Calculated properties

r²SCAN gives CoGa3 (P42/mnm) a unit cell volume of 244.5 Å³ and a number of formula units Z of 4. PET-OMat-S (machine-learned potential) predicts that rhombohedral MnFeF$_{6}$ (R$\bar{3}$) (remark: not the ground state) has a volume of the conventional unit cell (hexagonal axes) of 323.7 Å³, a number of formula units Z of 3 and a volume per atom of 13.49 Å³. r2SCAN+rVV10 predicts that monoclinic iron oxybromide (P2$_{1}$/c) has a unit cell volume of 248.2 Å³ and a number of atoms in the cell of 12. r2SCAN+U+rVV10 predicts that monoclinic TlCaMnCl$_{5}$ (C2/c) has a unit cell volume of 933.1 Å³ and a number of formula units Z of 4. GGA-PBEsol gives tetragonal ZnRhIn$_{2}$ (P4/mmm) a cell volume (Z = 1) of 69.03 Å³. r²SCAN predicts that Mn2RuAg (P4/mmm) has a cell volume V of 59.52 Å³, a number of formula units Z of 1 and a volume per atom of 14.88 Å³. GGA-PBEsol predicts that tetragonal ZnHfN$_{2}$ (I$\bar{4}$2d) has a conventional cell volume (Z = 4) of 212.1 Å³. r²SCAN gives orthorhombic BaB$_{2}$C$_{6}$ (Cccm) a unit-cell volume (36 atoms) of 485.3 Å³ and a volume per atom of 13.48 Å³. r2SCAN+U gives triclinic CuCoF$_{3}$ (P$\bar{1}$) a conventional cell volume of 940.0 Å³ and a number of atoms in the cell of 80. LAK predicts that orthorhombic ZrNbAl$_{6}$ (Cmmm) has a cell volume V (16 atoms) of 269.3 Å³. GGA-PBEsol gives tetragonal SmRuGe (P4/nmm) a unit cell volume of 122.3 Å³ and a number of formula units Z of 2. PET-OMat-S (machine-learned potential) predicts that rhombohedral Al$_{2}$AsSb (R$\bar{3}$m) has a conventional cell volume (hexagonal axes) of 253.9 Å³ and a number of formula units Z of 3. MACE-MPA-0 (machine-learned potential) gives tetragonal K$_{2}$Mg$_{2}$SbBi (I$\bar{4}$m2) a unit cell volume (Z = 8) of 1616 Å³. LDA predicts that 3R-tungsten disulfide has a unit cell volume (hexagonal axes, Z = 3) of 152.0 Å³ and a volume per atom of 16.89 Å³. GAM gives B2 NiGa (Pm$\bar{3}$m) a unit cell volume (2 atoms) of 24.65 Å³. GGA-PBEsol gives orthorhombic Nb$_{6}$ZrV$_{2}$Cr$_{3}$ (Cmmm) a unit cell volume of 371.3 Å³ and a number of formula units Z of 2. r²SCAN predicts that Cu4Al3GaSe2Te6 (P1) has a cell volume V of 415.6 Å³ and a number of formula units Z of 1. PET-OMat-S (machine-learned potential) gives orthorhombic NbAl (Cmcm) a conventional cell volume of 136.4 Å³, a number of atoms in the cell of 8 and a volume per atom of 17.05 Å³. mBEEF predicts that monoclinic InGaAl2Sb3As (Cm) has a volume of the unit cell of 462.4 Å³ and a number of formula units Z of 2. HSE06+D3(BJ) predicts that 1T-VTe2 (P-3m1) has a volume of the conventional unit cell of 71.52 Å³ and a number of atoms in the cell of 3. GGA-PBEsol gives monoclinic RbAuH$_{2}$S$_{2}$ (Pm) a volume of the conventional unit cell (Z = 1) of 127.2 Å³. PET-OMat-S (machine-learned potential) gives orthorhombic Hf$_{2}$Sn (Cmmm) a cell volume V (Z = 4) of 261.7 Å³. r²SCAN predicts that hexagonal TlAlCO (P6$_{3}$mc) has a volume of the unit cell (8 atoms) of 107.3 Å³. MACE-MPA-0 (machine-learned potential) predicts that rhombohedral KHgN3O6 (#146) has a unit cell volume (hexagonal axes) of 533.9 Å³ and a number of atoms in the cell of 33. HSE predicts that NaBaScWO6 (F-43m) has a conventional cell volume (Z = 4) of 521.3 Å³. LDA gives galena (PbS) (Fm-3m) a unit cell volume (8 atoms) of 199.6 Å³. rev-vdW-DF2 predicts that monoclinic Sn$_{3}$GeO$_{4}$ (Cm) has a unit cell volume of 274.7 Å³ and a number of formula units Z of 2. PET-OMAD-S+D3(BJ) (machine-learned potential) gives orthorhombic CuCOBr (Pmn2$_{1}$) a conventional cell volume of 147.2 Å³ and a number of atoms in the cell of 8. SevenNet-l3i5 (machine-learned potential) gives orthorhombic KRb3Cl4F4 (#38) a cell volume of 614.9 Å³ and a number of formula units Z of 2. GGA-PBEsol predicts that trigonal AlWN$_{2}$ (P$\bar{3}$m1) has a cell volume V (4 atoms) of 36.73 Å³. GGA-PBEsol predicts that rhombohedral As$_{6}$WO$_{12}$ (R$\bar{3}$) has a cell volume (hexagonal axes) of 826.6 Å³, a number of atoms in the cell of 57 and a volume per atom of 14.50 Å³. GGA-PBE gives cubic Li$_{2}$AuGe (F$\bar{4}$3m) a unit cell volume (16 atoms) of 243.5 Å³.